Simulation summary

With r²SCAN+rVV10, we obtain for a film of WN(0001) (P-6m2) on KAlF$_{4}$(102) (P4/mbm) (remark: this method failed a lab check: work of separation) an interfacial work of separation of 0.501 J m-2. With r²SCAN, we obtain for ordered W$_{0.75}$Mo$_{0.25}$ (Fm-3m, no. 225) a R(450 nm) of 53 %, a R(550 nm) of 55 %, a R(633 nm) of 56 % and a R(650 nm) of 56 %.